Q: What does PBE give for Pb3GeSi8 (Cm, No. 8)?
A: The unit-cell volume (24 atoms) is 618.2 Å³.

Task: estimate the r2SCAN result for Al2Ga3N5 (C2, No. 5).
Answer: volume of the conventional unit cell 219.6 Å³ and number of formula units Z 2

Task: estimate the PBEsol result for TiMgCu2STe3 (Cm, No. 8).
Answer: volume of the unit cell (Z = 2) 406.5 Å³ and volume per atom 25.41 Å³

Q: What does PBEsol give for SnCu2Au (Cmcm, No. 63)?
A: The unit-cell volume (Z = 4) is 246.9 Å³ and the volume per atom is 15.43 Å³.

Task: estimate the PET-OMat-S (machine-learned potential) result for Pd2CuSb (Immm) (remark: doubtful).
Answer: volume of the conventional unit cell (Z = 2) 129.3 Å³ and volume per atom 16.17 Å³

Task: estimate the r2SCAN result for Tl5Pd3Na (P6/mmm, No. 191).
Answer: unit-cell volume 218.2 Å³, number of atoms in the cell 9 and volume per atom 24.25 Å³

Task: estimate the r2SCAN result for In3AuPd (P2/m, No. 10).
Answer: unit cell volume 211.8 Å³, number of atoms in the cell 10 and volume per atom 21.18 Å³

Q: What does PET-OMat-S (machine-learned potential) give for Rh4Cr3 (I4/mmm, No. 139)?
A: The cell volume V (14 atoms) is 183.4 Å³.

Task: estimate the rVV10 result for PtSnS2SeTe (Cm, No. 8).
Answer: cell volume V 287.8 Å³, number of atoms in the cell 12 and volume per atom 23.98 Å³

Task: estimate the r2SCAN+rVV10 result for AlMn3Nb2 (P63/mmc, No. 194).
Answer: conventional cell volume (Z = 2) 175.2 Å³ and volume per atom 14.60 Å³

Q: What does r2SCAN+D3(BJ) give for Ir2RhP3I5Cl (Cm)?
A: The conventional cell volume is 596.8 Å³ and the number of formula units Z is 2.

Task: estimate the r2SCAN result for ZnMnAgAsTe4 (I-4, No. 82).
Answer: cell volume V 508.3 Å³, number of formula units Z 2 and volume per atom 31.77 Å³

Task: estimate the r2SCAN+rVV10 result for C2H2N6O4 (P21/c, No. 14).
Answer: cell volume V 592.6 Å³ and number of formula units Z 4

Task: estimate the MACE-MPA-0 (machine-learned potential) result for cubic perovskite cesium cadmium bromide.
Answer: unit cell volume (Z = 1) 179.9 Å³

Q: What does r2SCAN give for Pt5ErSi (P4/mmm, No. 123)?
A: The cell volume is 113.8 Å³ and the number of atoms in the cell is 7.

Task: estimate the r2SCAN result for Ni3TiSiGe (P-6m2, No. 187).
Answer: cell volume V 74.64 Å³ and number of formula units Z 1